Simulation summary

When NbHf2Sr3O9 (P4/mmm, No. 123) is calculated with PBEsol, the unit cell volume (Z = 1) is 202.4 Å³.